Simulation summary

SrAl2Te4 in I422, -2.25% biaxial strain in the (001) plane, other dimensions held by r2SCAN => static dielectric constant κ 10.8